Within PBEsol, WNb6 (space group I4/mmm) is found to have a volume of the unit cell of 240.1 Å³, a number of atoms in the cell of 14 and a volume per atom of 17.15 Å³.

Within r²SCAN+rVV10, HfBa$_2$CsS$_4$Cl (space group I4/mcm) is found to have a volume of the unit cell of 1084 Å³, a number of atoms in the cell of 36 and a volume per atom of 30.11 Å³.